Crystal; Space group; Theory; Volume of the unit cell (Z = 1) [Å³]
HfTiSnPtSe₈; P2/m, monoclinic; r²SCAN+D3(BJ); 285.9